DFT results

ZnMg₃O₄ [Cmmm], Al_Mg defect, site 2a at 0 0 0 by r2SCAN with HSE06 band edges → (0/+) level relative to the valence band maximum 5.26 eV, (0/+) level's depth below the conduction band minimum 0.03 eV
Pt₈CuCo [Cmmm] by PBEsol+DMFT → highest long-lived on-site d-electron moment in the paramagnetic (PM) phase 1.843 μ_B, highest instantaneous on-site magnetic moment of the d electrons 2.025 μ_B
CuC₂NH₂Br [P1̄], n-type conduction by HSE06 + SOC → max. power factor/τ (T = 300 K) 9.8 ×10¹⁰ W/(m K² s), max. power factor/τ (T = 600 K) 14 ×10¹⁰ W/(m K² s), max. power factor/τ (T = 900 K) 14 ×10¹⁰ W/(m K² s)
hexagonal Lu₂O₃ by r2SCAN shifted to the HSE06 gap → direct optical absorption onset E_onset at 1 μm⁻¹ 5.60 eV, theoretical energy difference ΔE (absorption onset minus band gap) 0.06 eV, direct optical absorption onset E_onset at 10 μm⁻¹ 6.32 eV, α_direct at λ = 589 nm 0.00 per μm, ideal solar cell efficiency η (thickness L = 0.5 μm, direct absorption) 0.0 %